Calculated properties

| Crystal | Space group | Method | Remark | Result |
|---|---|---|---|---|
| melt-quenched amorphous SiAlO<sub>x</sub> (Si:Al = 90:10) | - | a learned potential | - | dens. 2.205 g/cm³; atomic density 66.198 atoms/nm³; average coordination number of the cations 3.997 |
| ordered Ba<sub>0.5</sub>Sr<sub>0.5</sub>CuO<sub>2</sub> | P4/mmm | r2SCAN | - | crystallographic density D<sub>x</sub> 6.13 g/cm³; signed distance to the hull of all other phases (positive above) 36 meV/atom; cohesion energy 4.74 eV/atom |
| amorphous Si70P30 oxide | - | r2SCAN+rVV10 | a learned potential made the glass | mass density ρ<sub>m</sub> 2.39 g/cm³ |
| half-Heusler PtScSb | F-43m | r2SCAN+rVV10 | - | crystallographic density D<sub>x</sub> 9.47 g/cm³; signed distance to the hull of all other phases (positive above) -250 meV/atom; cohesion energy 5.67 eV/atom |
| TiCr<sub>2</sub>Cu<sub>5</sub>O<sub>8</sub> | C2/m | r2SCAN+U | - | crystallographic density D<sub>x</sub> 5.52 g/cm³; signed distance to the hull of all other phases (positive above) 57 meV/atom |
| ordered Ba<sub>1.5</sub>Sr<sub>0.5</sub>In | Pmc2<sub>1</sub> | r2SCAN | - | crystallographic density D<sub>x</sub> 4.66 g/cm³ |
| AuPt<sub>2</sub>Bi<sub>2</sub>Te<sub>4</sub> | P-3m1 | r2SCAN+rVV10 | - | crystallographic density D<sub>x</sub> 10.88 g/cm³; signed distance to the hull of all other phases (positive above) 75 meV/atom; cohesion energy 3.71 eV/atom; density of states at the Fermi level 0.60 per eV per atom |
| ScCr2HfS6 | R3 | r2SCAN | - | crystallographic density D<sub>x</sub> 4.42 g/cm³ |
| YFeCoGe2 | I-4m2 | r2SCAN | - | crystallographic density D<sub>x</sub> 7.06 g/cm³ |
| Al<sub>3</sub>YTe<sub>6</sub> | P-31c | r2SCAN+rVV10 | - | crystallographic density D<sub>x</sub> 3.74 g/cm³; signed distance to the hull of all other phases (positive above) 27 meV/atom; cohesion energy 3.85 eV/atom |
| CdNa<sub>2</sub>Cl<sub>4</sub> | Pbam | r2SCAN+rVV10 | - | crystallographic density D<sub>x</sub> 3.11 g/cm³; signed distance to the hull of all other phases (positive above) 4 meV/atom; cohesion energy 3.09 eV/atom |
| ordered Cd<sub>0.25</sub>Hg<sub>0.25</sub>Zn<sub>0.5</sub>Te<sub>0.5</sub>Se<sub>0.5</sub> | Cm | HSE06 | - | crystallographic density D<sub>x</sub> 6.125 g/cm³; average distance from each atom to its closest neighbor 2.579 Å; unit cell dimension a 16.12 Å; unit cell dimension b 4.328 Å; length of lattice vector c 7.517 Å; interaxial angle β in the conventional cell 117.7 ° |
| ordered W<sub>0.5</sub>Mo<sub>0.5</sub>Ru | P4/mmm | r2SCAN | doubtful | crystallographic density D<sub>x</sub> 13.61 g/cm³ |
| LaSeF | P63mc | r2SCAN | - | crystallographic density D<sub>x</sub> 5.296 g/cm³; average distance from each atom to its closest neighbor 2.672 Å; unit cell dimension a 4.263 Å; length of lattice vector c 9.436 Å; mean bond length between the La site and its 3 nearest neighbours 2.508 Å |
| PbHf<sub>12</sub>MgGe<sub>4</sub>C<sub>6</sub> | P-6 | r2SCAN | - | crystallographic density D<sub>x</sub> 11.49 g/cm³; signed distance to the hull of all other phases (positive above) 78 meV/atom; cohesion energy 6.73 eV/atom; density of states at the Fermi level 0.39 per eV per atom |
| Zn<sub>2</sub>La<sub>2</sub>BN<sub>3</sub> | Pmmn | r2SCAN | - | crystallographic density D<sub>x</sub> 6.41 g/cm³; signed distance to the hull of all other phases (positive above) 237 meV/atom; cohesion energy 4.88 eV/atom; density of states at the Fermi level 0.14 per eV per atom |